Computed values

HSEsol gives Li4MgO3 (C2/c) a unit-cell volume (64 atoms) of 570.2 Å³ and a volume per atom of 8.910 Å³.
r²SCAN predicts that copper (Cu) (Fm-3m) has a cell volume V of 45.78 Å³, a number of atoms in the cell of 4 and a volume per atom of 11.45 Å³.